Compound & Space group & Case & Theory & Remark & Result \\
\hline
AlSb & F-43m, #216 & Al interstitial ($\mathrm{Al_{i}}$) & r2SCAN+rVV10 with HSE06 band edges & - & zero-phonon line for hole capture in charge state 0 1.60 eV; E$_{rel}$ (h⁺ capture at q = 0) 0.09 eV; luminescence band maximum for radiative capture of a hole by the defect with charge 0 1.51 eV; emission FWHM at 300 K for hole capture in charge state 0 0.16 eV \\
Mg$_{4}$Sb$_{2}$O$_{9}$ & P-3c1, #165 & Fe-on-Mg substitution ($\mathrm{Fe_{Mg}}$), 4d position, fractional coordinates 1/3, 2/3, 0.31 & r2SCAN with HSE06 band edges & - & zero-phonon line for hole capture in charge state 0 3.42 eV; E$_{rel}$ (h⁺ capture at q = 0) 0.90 eV; mean phonon energy E$_{ph}$ for capture of a hole by the 0 charge state 72 meV; lower bound on the electron–phonon coupling strength (Huang–Rhys S) for hole capture at defect charge 0 12.5; classical barrier for nonradiative hole capture in charge state 0 1.75 eV; luminescence band maximum for radiative capture of a hole by the defect with charge 0 2.52 eV \\
Al$_{2}$Si$_{2}$O$_{7}$ & C2/c, #15 & missing Al atom ($\mathrm{v_{Al}}$) & r2SCAN with HSE06 band edges & - & ZPL position for electron capture by a center of charge -2 3.63 eV; Franck-Condon shift d$_{FC}$ for capture of an electron by a center of charge -2 1.57 eV; mean phonon energy E$_{ph}$ for capture of an electron by the -2 charge state 86 meV; lower bound on the Huang–Rhys factor S for electron capture in charge state -2 18.2; classical NMP barrier (e⁻ capture, initial charge state -2) 0.68 eV; luminescence band maximum for radiative capture of an electron by the defect with charge -2 2.06 eV \\
CaAcAgTe$_{3}$ & P2$_{1}$/m, #11 & H in an interstitial position ($\mathrm{H_{i}}$) & r2SCAN+rVV10 with HSE06 band edges & further charges may be stable & zero-phonon line for hole capture in charge state -1 0.86 eV; E$_{rel}$ (h⁺ capture at q = -1) 0.51 eV; mean phonon energy E$_{ph}$ for capture of a hole by the -1 charge state 31 meV; classical barrier for nonradiative hole capture in charge state -1 0.06 eV \\
Cd$_{2}$ZnS$_{3}$ & Imm2, #44 & Li-on-Cd substitution ($\mathrm{Li_{Cd}}$) & r2SCAN with HSE06 band edges & - & ZPL position for electron capture by a center of charge 0 2.10 eV; Franck-Condon shift d$_{FC}$ for capture of an electron by a center of charge 0 0.53 eV; mean phonon energy E$_{ph}$ for capture of an electron by the 0 charge state 25 meV; lower bound on the Huang–Rhys factor S for electron capture in charge state 0 21.5; classical NMP barrier (e⁻ capture, initial charge state 0) 1.17 eV; luminescence band maximum for radiative capture of an electron by the defect with charge 0 1.57 eV \\
ordered Mg$_{0.75}$Zn$_{0.25}$O & Pmmm, #47 & missing Zn atom ($\mathrm{v_{Zn}}$) & r2SCAN with HSE06 band edges & further charges may be stable & ZPL position for electron capture by a center of charge -1 3.60 eV; Franck-Condon shift d$_{FC}$ for capture of an electron by a center of charge -1 0.84 eV; mean phonon energy E$_{ph}$ for capture of an electron by the -1 charge state 72 meV; lower bound on the Huang–Rhys factor S for electron capture in charge state -1 11.7; classical NMP barrier (e⁻ capture, initial charge state -1) 2.26 eV; luminescence band maximum for radiative capture of an electron by the defect with charge -1 2.76 eV \\
KNdS$_{2}$ & R-3m, #166 & missing S atom ($\mathrm{v_{S}}$) & r2SCAN+rVV10 with HSE06 band edges & further charges may be stable & zero-phonon line for hole capture in charge state +1 1.89 eV; E$_{rel}$ (h⁺ capture at q = +1) 0.71 eV; mean phonon energy E$_{ph}$ for capture of a hole by the +1 charge state 22 meV; lower bound on the electron–phonon coupling strength (Huang–Rhys S) for hole capture at defect charge +1 32.6; classical barrier for nonradiative hole capture in charge state +1 0.49 eV; luminescence band maximum for radiative capture of a hole by the defect with charge +1 1.18 eV \\
Rb2ZnH4 & Pnma & H vacancy, site 4c at 0.46 0.25 0.59 & r2SCAN with HSE06 band edges & - & zero-phonon line for hole capture in charge state 0 2.95 eV; mean phonon energy E$_{ph}$ for capture of a hole by the 0 charge state 76 meV; luminescence band maximum for radiative capture of a hole by the defect with charge 0 1.99 eV; emission FWHM at 300 K for hole capture in charge state 0 0.67 eV \\
orpiment (As$_{2}$S$_{3}$) & - & Cr-on-As substitution ($\mathrm{Cr_{As}}$), 4e site (0.38, 0.18, 0.01) & r2SCAN+rVV10 with HSE06 band edges & - & zero-phonon line for hole capture in charge state -1 1.97 eV; E$_{rel}$ (h⁺ capture at q = -1) 0.42 eV; mean phonon energy E$_{ph}$ for capture of a hole by the -1 charge state 25 meV; lower bound on the electron–phonon coupling strength (Huang–Rhys S) for hole capture at defect charge -1 16.6; classical barrier for nonradiative hole capture in charge state -1 1.41 eV; luminescence band maximum for radiative capture of a hole by the defect with charge -1 1.55 eV \\
GaAl$_{2}$N$_{3}$ & Cm, #8 & missing Ga atom ($\mathrm{v_{Ga}}$), on the 2a site, fractional coordinates 0.33, 0, 0.66 & r2SCAN with HSE06 band edges & - & ZPL position for electron capture by a center of charge 0 2.70 eV; Franck-Condon shift d$_{FC}$ for capture of an electron by a center of charge 0 0.48 eV; mean phonon energy E$_{ph}$ for capture of an electron by the 0 charge state 69 meV; lower bound on the Huang–Rhys factor S for electron capture in charge state 0 6.9; classical NMP barrier (e⁻ capture, initial charge state 0) 2.58 eV; luminescence band maximum for radiative capture of an electron by the defect with charge 0 2.22 eV \\
In$_{6}$MoO$_{12}$ & R-3, #148 & antisite Mo on the In sublattice ($\mathrm{Mo_{In}}$) & r2SCAN with HSE06 band edges & further charges may be stable & zero-phonon line for hole capture in charge state +2 2.80 eV; E$_{rel}$ (h⁺ capture at q = +2) 0.99 eV; mean phonon energy E$_{ph}$ for capture of a hole by the +2 charge state 57 meV; lower bound on the electron–phonon coupling strength (Huang–Rhys S) for hole capture at defect charge +2 17.5; classical barrier for nonradiative hole capture in charge state +2 0.82 eV; luminescence band maximum for radiative capture of a hole by the defect with charge +2 1.81 eV \\
4H-ZnS & - & missing S atom ($\mathrm{v_{S}}$), 2b site (1/3, 2/3, 0.44) & r2SCAN with HSE06 band edges & - & zero-phonon line for hole capture in charge state +1 1.99 eV; E$_{rel}$ (h⁺ capture at q = +1) 1.19 eV; mean phonon energy E$_{ph}$ for capture of a hole by the +1 charge state 17 meV; lower bound on the electron–phonon coupling strength (Huang–Rhys S) for hole capture at defect charge +1 71.5; classical barrier for nonradiative hole capture in charge state +1 0.14 eV; luminescence band maximum for radiative capture of a hole by the defect with charge +1 0.81 eV \\
BaLu$_{2}$O$_{4}$ & Pnma, #62 & missing O atom ($\mathrm{v_{O}}$), Wyckoff site 4c, atomic coordinates 0.07, 0.25, 0.57 & r2SCAN with HSE06 band edges & further charges may be stable & zero-phonon line for hole capture in charge state +1 2.95 eV; E$_{rel}$ (h⁺ capture at q = +1) 0.86 eV; mean phonon energy E$_{ph}$ for capture of a hole by the +1 charge state 44 meV; lower bound on the electron–phonon coupling strength (Huang–Rhys S) for hole capture at defect charge +1 19.4; classical barrier for nonradiative hole capture in charge state +1 1.28 eV; luminescence band maximum for radiative capture of a hole by the defect with charge +1 2.09 eV \\
CsLiHgS$_{2}$ & Cmme, #67 & antisite Cs on the Hg sublattice ($\mathrm{Cs_{Hg}}$) & r2SCAN+rVV10 with HSE06 band edges & - & ZPL position for electron capture by a center of charge 0 1.49 eV; Franck-Condon shift d$_{FC}$ for capture of an electron by a center of charge 0 0.77 eV; mean phonon energy E$_{ph}$ for capture of an electron by the 0 charge state 23 meV; classical NMP barrier (e⁻ capture, initial charge state 0) 0.17 eV; luminescence band maximum for radiative capture of an electron by the defect with charge 0 0.73 eV; emission bandwidth at 300 K for electron capture by a center of charge 0 0.48 eV \\
Ba$_{2}$(BO$_{3}$)Br & P-3m1, #164 & missing B atom ($\mathrm{v_{B}}$) & r2SCAN with HSE06 band edges & - & ZPL position for electron capture by a center of charge 0 2.66 eV; Franck-Condon shift d$_{FC}$ for capture of an electron by a center of charge 0 1.36 eV; mean phonon energy E$_{ph}$ for capture of an electron by the 0 charge state 49 meV; classical NMP barrier (e⁻ capture, initial charge state 0) 0.31 eV; luminescence band maximum for radiative capture of an electron by the defect with charge 0 1.30 eV; emission bandwidth at 300 K for electron capture by a center of charge 0 0.71 eV \\
Y$_{3}$Au$_{3}$Sb$_{4}$ & I-43d, #220 & missing Y atom ($\mathrm{v_{Y}}$) & r2SCAN with HSE06 band edges & further charges may be stable & ZPL position for electron capture by a center of charge -2 0.68 eV; Franck-Condon shift d$_{FC}$ for capture of an electron by a center of charge -2 0.05 eV; luminescence band maximum for radiative capture of an electron by the defect with charge -2 0.63 eV; emission bandwidth at 300 K for electron capture by a center of charge -2 0.12 eV \\
4H-SiC & P6$_{3}$mc, #186 & La-on-Si substitution ($\mathrm{La_{Si}}$), on the 2a site, fractional coordinates 0, 0, 0 & HSE06 & - & ZPL position for electron capture by a center of charge 0 2.05 eV; Franck-Condon shift d$_{FC}$ for capture of an electron by a center of charge 0 0.46 eV; mean phonon energy E$_{ph}$ for capture of an electron by the 0 charge state 69 meV; lower bound on the Huang–Rhys factor S for electron capture in charge state 0 6.7; classical NMP barrier (e⁻ capture, initial charge state 0) 1.36 eV; luminescence band maximum for radiative capture of an electron by the defect with charge 0 1.58 eV \\
Si$_{2}$ON$_{2}$ & Cmc2$_{1}$, #36 & Mn-on-Si substitution ($\mathrm{Mn_{Si}}$) & r2SCAN with HSE06 band edges & further charges may be stable & ZPL position for electron capture by a center of charge 0 3.94 eV; Franck-Condon shift d$_{FC}$ for capture of an electron by a center of charge 0 0.92 eV; mean phonon energy E$_{ph}$ for capture of an electron by the 0 charge state 104 meV; lower bound on the Huang–Rhys factor S for electron capture in charge state 0 8.9; classical NMP barrier (e⁻ capture, initial charge state 0) 2.47 eV; luminescence band maximum for radiative capture of an electron by the defect with charge 0 3.02 eV \\
InGa3O6 & P-1 & In vacancy & r2SCAN with HSE06 band edges & - & ZPL position for electron capture by a center of charge -2 1.00 eV; Franck-Condon shift d$_{FC}$ for capture of an electron by a center of charge -2 0.99 eV; mean phonon energy E$_{ph}$ for capture of an electron by the -2 charge state 56 meV; lower bound on the Huang–Rhys factor S for electron capture in charge state -2 17.9; classical NMP barrier (e⁻ capture, initial charge state -2) 0.00 eV \\
In6WO12 & R-3 & In on W's site & r2SCAN with HSE06 band edges & further charges may be stable & ZPL position for electron capture by a center of charge 0 2.17 eV; Franck-Condon shift d$_{FC}$ for capture of an electron by a center of charge 0 1.38 eV; mean phonon energy E$_{ph}$ for capture of an electron by the 0 charge state 78 meV; lower bound on the Huang–Rhys factor S for electron capture in charge state 0 17.7; classical NMP barrier (e⁻ capture, initial charge state 0) 0.11 eV \\
2H-MoS2 & P63/mmc & Br on S's site & r2SCAN+rVV10 with HSE06 band edges & - & zero-phonon line for hole capture in charge state 0 0.99 eV; E$_{rel}$ (h⁺ capture at q = 0) 0.12 eV; mean phonon energy E$_{ph}$ for capture of a hole by the 0 charge state 27 meV; lower bound on the electron–phonon coupling strength (Huang–Rhys S) for hole capture at defect charge 0 4.5; classical barrier for nonradiative hole capture in charge state 0 1.57 eV; luminescence band maximum for radiative capture of a hole by the defect with charge 0 0.87 eV \\
Rb4Mg3H10 & Cmce & interstitial Cu & r2SCAN with HSE06 band edges & further charges may be stable & zero-phonon line for hole capture in charge state 0 3.46 eV; E$_{rel}$ (h⁺ capture at q = 0) 1.77 eV; luminescence band maximum for radiative capture of a hole by the defect with charge 0 1.69 eV; emission FWHM at 300 K for hole capture in charge state 0 0.86 eV \\
anatase TiO2 & I41/amd & interstitial Cu & DD-RSH-CAM & further charges may be stable & ZPL position for electron capture by a center of charge +3 3.76 eV; Franck-Condon shift d$_{FC}$ for capture of an electron by a center of charge +3 1.33 eV; luminescence band maximum for radiative capture of an electron by the defect with charge +3 2.43 eV; emission bandwidth at 300 K for electron capture by a center of charge +3 0.82 eV \\
Ca$_{2}$LaNbO$_{6}$ & Pc, #7 & Ti-on-Nb substitution ($\mathrm{Ti_{Nb}}$) & r2SCAN with HSE06 band edges & - & ZPL position for electron capture by a center of charge 0 3.93 eV; Franck-Condon shift d$_{FC}$ for capture of an electron by a center of charge 0 1.25 eV; mean phonon energy E$_{ph}$ for capture of an electron by the 0 charge state 53 meV; lower bound on the Huang–Rhys factor S for electron capture in charge state 0 23.4; classical NMP barrier (e⁻ capture, initial charge state 0) 1.44 eV; luminescence band maximum for radiative capture of an electron by the defect with charge 0 2.68 eV \\